formula  symmetry  method  remark  total spin moment [μB per formula unit]
Fe9 Ta2 Tm1  R3̄m, no. 166  DFT-r2SCAN  4f moments left out  18.33
Ga1 O6 Y3  Cmc2₁, no. 36  DFT-HSE06  -  0.00
Eu1 Ga1 Pt1  Pnma, no. 62  DFT-r2SCAN  -  0.00
Al2ZrTe4  P-3m1  r2SCAN+D4  -  0.00
In2HfSe4  P3m1  DFT-r2SCAN  -  0.00
SrCrO2  P4/mmm  r2SCAN+U+rVV10  -  0.00
Fe2NiAs  I4/mmm  DFT-HSE06  another spin order may be lower  6.16
TiCrO4  Pmn21  optB86b-vdW+U  -  2.00